HSE run on CaLi4P2 [R-3m, rhombohedral] finished: unit-cell volume (hexagonal axes, 21 atoms) = 345.2 Å³